Ge2C3 in R3m by rev-vdW-DF2 → conventional cell volume (hexagonal axes, 30 atoms) 337.7 Å³, volume per atom 11.26 Å³
K₂GaCl₅ in I4mm by r2SCAN+D3(BJ)-ATM → conventional cell volume 459.0 Å³, number of atoms in the cell 16, volume per atom 28.69 Å³
ScSeS in P-1 by r²SCAN → unit-cell volume 128.3 Å³, number of formula units Z 2, volume per atom 21.39 Å³
PdPt3S8 in P-3m1 by SCAN+rVV10 → cell volume V 224.6 Å³, number of formula units Z 1, volume per atom 18.72 Å³